We ran r²SCAN on ThHg2Cd (space group Fm-3m, No. 225) and found that its states at the Fermi level is 0.38 per eV per atom.
We ran r²SCAN on TbCr4Al8 (space group I4/mmm) and found that its states at the Fermi level is 0.28 per eV per atom.
We ran r²SCAN on La2Ni4AuSi3 (space group P-4m2) and found that its states at the Fermi level is 0.69 per eV per atom.
When ZrPd6Sb (space group P4/mmm, No. 123) is calculated with r²SCAN, the states at the Fermi level is 0.49 per eV per atom.
When HfTiPd4Al2 (space group P-6m2, No. 187) is calculated with r²SCAN, the states at the Fermi level is 0.67 per eV per atom.
When ScHf5Ir6 (space group Immm) is calculated with r²SCAN, the states at the Fermi level is 0.67 per eV per atom.
When NbPdCu4 (space group F-43m) is calculated with r²SCAN, the states at the Fermi level is 0.73 per eV per atom.
When Sr2Ir4GeAs3 (space group P-4m2, No. 115) is calculated with r²SCAN, the states at the Fermi level is 0.32 per eV per atom.
When Ba3Pd2Ge4 (space group C2/m) is calculated with r²SCAN, the states at the Fermi level is 0.41 per eV per atom.
When Sr3IrSb3 (space group C2/m) is calculated with r²SCAN+rVV10, the states at the Fermi level is 0.46 per eV per atom.
We ran r²SCAN on ordered AuGa0.5Al1.5 (space group P-4m2, No. 115) and found that its states at the Fermi level is 0.28 per eV per atom.
We ran r²SCAN on Ag3ZnIn2 (space group C2/c, No. 15) and found that its states at the Fermi level is 0.27 per eV per atom.